Calculated properties

* Sr2Au3Ge in R-3m, +1.5% biaxial strain in the (0001) plane: PBEsol lowest zone-center optical phonon frequency (negative if imaginary) 42.25 1/cm
* Sr₃Ca₃Pt₃Ag₂Au in C2, biaxial ε_∥ = -1.2%, (100) plane: r2SCAN lowest zone-center optical phonon frequency (negative if imaginary) 49.03 1/cm
* Sr₂CuZn in R3m: HSE06+D3(BJ) lowest zone-center optical phonon frequency (negative if imaginary) 69.76 1/cm
* Th₃S₃H₃IBr₂ in Cm: SevenNet-0+D3(BJ) (machine-learned potential) (remark: doubtful: it relaxed to a cell whose proportions differ from the given one's by over 8%) lowest zone-center optical phonon frequency (negative if imaginary) 46.78 1/cm
* Cs4BaSr3Bi4 in I-42m, -0.8% biaxial strain in the (001) plane: PBEsol lowest zone-center optical phonon frequency (negative if imaginary) 26.25 1/cm
* MgCu₂HfTe₄ in I4̄2m, -3% biaxial (001) strain at constant perpendicular cell length: PBEsol lowest zone-center optical phonon frequency (negative if imaginary) 21.76 1/cm
* ferroelectric lithium metaniobate, biaxial ε_∥ = -0.5%, (112̄0) plane: r2SCAN lowest zone-center optical phonon frequency (negative if imaginary) 156.0 1/cm
* Sr₂Ag in Pnnm: HSE06 lowest zone-center optical phonon frequency (negative if imaginary) 40.06 1/cm
* Ag₂HgSiSe₄ in I4̄2m, +2.25% shear, axes [110] and [001]: r2SCAN lowest zone-center optical phonon frequency (negative if imaginary) 15.31 1/cm
* ordered In₀.₅Al₀.₅N in R3̄m, biaxial ε_∥ = +2.4%, (0001) plane: r2SCAN lowest zone-center optical phonon frequency (negative if imaginary) 178.7 1/cm
* ZrTa2Ru in P4mm: optPBE-vdW lowest zone-center optical phonon frequency (negative if imaginary) 113.8 1/cm
* MgB₂SiO₆ in R3̄: PBEsol lowest zone-center optical phonon frequency (negative if imaginary) 288.2 1/cm, average electronic part of the relative permittivity 3.166, average lattice thermal conductivity at room temperature 23.20 W/(m K), basal-plane (⊥ c) lattice thermal conductivity at room temperature 27.34 W/(m K), κ_L along the c axis at room temperature 14.93 W/(m K), orientation-averaged phonon thermal conductivity at room temperature for isotopically pure material 23.84 W/(m K)